Computed values

| Formula | Space group | System | Method | Remark | Result |
|---|---|---|---|---|---|
| chalcopyrite CdP2Si | - | Si on the P site | r2SCAN with HSE06 band edges | - | number of unpaired electrons per defect of charge +1 0.00; number of unpaired electrons per defect of charge 0 1; number of unpaired electrons per defect of charge -1 0.00 |
| delafossite CuGaO2 | R-3m | Cu on the Ga site | r2SCAN with HSE06 band edges | further charges may be stable | number of unpaired electrons per defect of charge 0 2; number of unpaired electrons per defect of charge -1 1 |
| AgGeO5Sb | C2/c | Ge on the Sb site | r2SCAN with HSE06 band edges | further charges may be stable | number of unpaired electrons per defect of charge 0 1; number of unpaired electrons per defect of charge -1 0.00 |
| BiRhS | P213 | Bi vacancy | r2SCAN with HSE06 band edges | further charges may be stable | number of unpaired electrons per defect of charge +2 1; number of unpaired electrons per defect of charge +1 0.00; number of unpaired electrons per defect of charge 0 1 |
| AuGe4Rb3 | Pmmn | As atom occupying a Ge lattice site, Wyckoff 4f, x = 0.55, y = 0.25, z = 0.56 | r2SCAN with HSE06 band edges | further charges may be stable | number of unpaired electrons per defect of charge +1 0.00; number of unpaired electrons per defect of charge 0 1 |
| AsS | Pbcn | Br atom occupying a S lattice site, Wyckoff position 8d at (0.13, 0.12, 0.45) | r2SCAN+rVV10 with HSE06 band edges | - | number of unpaired electrons per defect of charge +1 0.00; number of unpaired electrons per defect of charge 0 1; number of unpaired electrons per defect of charge -1 0.00 |
| La2MoO6 | I41/acd | interstitial O | r2SCAN with HSE06 band edges | - | number of unpaired electrons per defect of charge +2 0.00; number of unpaired electrons per defect of charge +1 1; number of unpaired electrons per defect of charge 0 0.00; number of unpaired electrons per defect of charge -2 0.00 |
| Mg3N4W | Pmn21 | W vacancy | r2SCAN with HSE06 band edges | further charges may be stable | number of unpaired electrons per defect of charge -4 2; number of unpaired electrons per defect of charge -5 1 |